1. monoclinic Hf$_{2}$IrCu [P2$_{1}$/m, monoclinic]: r²SCAN DOS at E$_{F}$ 0.47 per eV per atom